zirconium titanium selenide ZrTi₂Se₆ (R3̄, no. 148)
functional: r2SCAN+D3(BJ)-ATM
volume of the conventional unit cell (hexagonal axes, Z = 3): 629.5 Å³

Fr2USe4 (I4/mmm)
functional: r2SCAN+rVV10
volume of the conventional unit cell: 533.3 Å³
number of formula units Z: 2

LiBiTe2 (Pmn21)
functional: r2SCAN+D4
volume of the conventional unit cell: 263.5 Å³
number of formula units Z: 2

rubidium tantalum chloride Rb₂TaCl₆ (Fm3̄m, no. 225)
functional: r2SCAN
volume of the conventional unit cell: 1011 Å³
number of atoms in the cell: 36
volume per atom: 28.09 Å³

Co-Cu compound CoCu (P6₃/mmc, no. 194)
functional: r2SCAN
volume of the conventional unit cell (Z = 2): 45.03 Å³

NbVO₄F₂ (P3₁, no. 144)
functional: r2SCAN+rVV10
volume of the conventional unit cell: 300.2 Å³
number of formula units Z: 3

W2MnRh9 (P4/mmm)
functional: r2SCAN
volume of the conventional unit cell (Z = 1): 168.2 Å³
volume per atom: 14.02 Å³

TiNbSbO₆ (C2, no. 5)
functional: r2SCAN
volume of the conventional unit cell: 443.9 Å³
number of formula units Z: 4

Mn2Co4GeAs (P4/mmm)
functional: r2SCAN
volume of the conventional unit cell: 92.88 Å³
number of formula units Z: 1
volume per atom: 11.61 Å³

strontium calcium niobium oxide SrCaNb₂O₆ (P4/mmm, no. 123)
functional: PBE
volume of the conventional unit cell (10 atoms): 132.4 Å³

magnesium tin selenide Mg₂SnSe₄ (I4̄2m, no. 121)
functional: PET-MAD-S 1.6+D3(BJ) (machine-learned potential)
volume of the conventional unit cell (14 atoms): 391.7 Å³
volume per atom: 27.98 Å³

calcium pyrotantalate (P2₁/c, no. 14)
functional: r2SCAN
volume of the conventional unit cell: 640.6 Å³
number of formula units Z: 4
volume per atom: 14.56 Å³

B₃Al₂P₂Sb₃ (R3m, no. 160)
functional: HSE06
volume of the conventional unit cell (hexagonal axes): 569.8 Å³
number of formula units Z: 3

hafnium tantalum carbide HfTa₃C₄ (Pm3̄m, no. 221)
functional: r2SCAN
volume of the conventional unit cell (Z = 1): 91.12 Å³

Mn-Co-Ni compound MnCo₃Ni₁₂ (P4/mmm, no. 123)
functional: PET-OMat-S (machine-learned potential)
volume of the conventional unit cell: 174.9 Å³
number of atoms in the cell: 16
volume per atom: 10.93 Å³

hafnium ruthenium nitride Hf₃RuN₂ (Cc, no. 9)
functional: PBE
volume of the conventional unit cell: 340.3 Å³
number of formula units Z: 4